DFT results

trigonal In2TlP3 in P3m1
functional: PBEsol
volume of the conventional unit cell (6 atoms): 155.8 Å³

alpha-B in R-3m
functional: PBE
volume of the conventional unit cell (hexagonal axes, 36 atoms): 260.6 Å³
volume per atom: 7.240 Å³

tetragonal ZnPt3Ca2Ge4 in P-4m2
functional: r2SCAN
volume of the conventional unit cell: 188.0 Å³
number of formula units Z: 1

rhombohedral Ru4Ge3C in R3
functional: PBE
volume of the conventional unit cell (hexagonal axes): 337.9 Å³
number of atoms in the cell: 24
volume per atom: 14.08 Å³

tetragonal MoVO5 in P4/n
functional: LAK
volume of the conventional unit cell: 189.1 Å³
number of atoms in the cell: 14

monoclinic Ta2Se5 in C2/m
functional: SevenNet-0 (machine-learned potential)
remark: doubtful: it relaxed to a cell whose proportions differ from the given one's by over 8%
volume of the conventional unit cell (Z = 2): 497.3 Å³

orthorhombic Si in Cmcm
functional: PBE
volume of the conventional unit cell (8 atoms): 164.0 Å³

ScRh2Pt in P4/mmm
functional: BEEF-vdW
volume of the conventional unit cell (4 atoms): 62.56 Å³

cubic Tl2Ni6Tm3 in Im-3m
functional: PBE
volume of the conventional unit cell (44 atoms): 759.4 Å³
volume per atom: 17.26 Å³

tetragonal Pd2Th2Se in I4/mmm
functional: r2SCAN+rVV10
volume of the conventional unit cell (20 atoms): 460.6 Å³
volume per atom: 23.03 Å³

Pd8InSn2 in C2/m
functional: PBEsol
volume of the conventional unit cell (Z = 2): 352.3 Å³

rhombohedral In2SeS in R3m
functional: r2SCAN+rVV10
volume of the conventional unit cell (hexagonal axes, 12 atoms): 334.4 Å³
volume per atom: 27.87 Å³

monoclinic V2SrO6 in C2/m
functional: PBEsol
volume of the conventional unit cell: 294.7 Å³
number of formula units Z: 2
volume per atom: 16.37 Å³

tetragonal CaGeN2 in I-42d
functional: r2SCANh
volume of the conventional unit cell (16 atoms): 209.0 Å³
volume per atom: 13.06 Å³

triclinic KSbSe2 in P-1
functional: r2SCAN0
volume of the conventional unit cell: 500.5 Å³
number of formula units Z: 4

tetragonal CsHBr2 in I4/mcm
functional: r2SCAN+rVV10
volume of the conventional unit cell: 534.1 Å³
number of formula units Z: 4